Calculated properties

Calculations on hexagonal Ta3Ti2Si3 [P6_3/mcm] (compare: mixture) with DFT-PBE yield an electronic band gap at the PBE level of 0.00 eV. Calculations on Ti4O5 [I4/m] (compare: mixture) with DFT-PBE yield an electronic band gap at the PBE level of 0.00 eV.